formula; space group; case; theory; remark; result
4H-carborundum; P63mc; Co atom occupying a Si lattice site, site 2b at 1/3 2/3 0.25; r2SCAN with HSE06 band edges; -; "unpaired electrons (charge +1) 0.00; unpaired electrons (charge 0) 1; unpaired electrons (charge -1) 2; unpaired electrons (charge -2) 3"
Ba3Lu4O9; R3; La on Ba's site, site 3a at 0 0 0; r2SCAN with HSE06 band edges; further charges may be stable; "unpaired electrons (charge +1) 0.00; unpaired electrons (charge 0) 1"
silicon(IV) selenide (SiSe2); I-42d; Br atom occupying a Se lattice site; r2SCAN+rVV10 with HSE06 band edges; -; "unpaired electrons (charge +1) 0.00; unpaired electrons (charge 0) 1; unpaired electrons (charge -1) 0.00"
AgInTeSe; Cc; Se vacancy; r2SCAN+rVV10 with HSE06 band edges; -; "unpaired electrons (charge +2) 0.00; unpaired electrons (charge 0) 0.00; unpaired electrons (charge -1) 1"
BaAs2O6; C2/c; As vacancy, site 4e at 0 0.69 0.25; r2SCAN with HSE06 band edges; -; unpaired electrons (charge -5) 0.00
magnesium orthovanadate (Mg3V2O8); R-3m; Li atom occupying a Mg lattice site; r2SCAN with HSE06 band edges; further charges may be stable; "unpaired electrons (charge 0) 1; unpaired electrons (charge -1) 0.00"
Cd3BeS4; I-42m; Ni on Cd's site, site 2a at 0 0 0; r2SCAN with HSE06 band edges; -; "unpaired electrons (charge +1) 3; unpaired electrons (charge 0) 2; unpaired electrons (charge -1) 1"
calcium dihydrogen pyrophosphate (CaH2P2O7); C2/c; C atom occupying an O lattice site, site 4e at 0 0.53 0.25; r2SCAN with HSE06 band edges; further charges may be stable; "unpaired electrons (charge +4) 0.00; unpaired electrons (charge +2) 0.00; unpaired electrons (charge 0) 0.00; unpaired electrons (charge -1) 1; unpaired electrons (charge -2) 0.00"
C9H5N3; P21/c; O atom occupying a N lattice site, site 4e at 0.27 0.08 0.11; r2SCAN+rVV10 with HSE06 band edges; further charges may be stable; "unpaired electrons (charge +1) 0.00; unpaired electrons (charge 0) 1"
strontium aluminum phosphide Sr3Al2P4; C2/c; native Al interstitial; r2SCAN with HSE06 band edges; -; "unpaired electrons (charge +3) 0.00; unpaired electrons (charge +2) 1; unpaired electrons (charge +1) 0.00; unpaired electrons (charge 0) 1; unpaired electrons (charge -1) 0.00"
Mg2BrCl3; R-3m; H interstitial defect; r2SCAN+rVV10 with HSE06 band edges; -; "unpaired electrons (charge +1) 0.00; unpaired electrons (charge 0) 1; unpaired electrons (charge -1) 0.00"
lisiguangite (BiCuPtS3); -; Pt antisite on the Bi site; r2SCAN with HSE06 band edges; further charges may be stable; "unpaired electrons (charge 0) 1; unpaired electrons (charge -1) 0.00"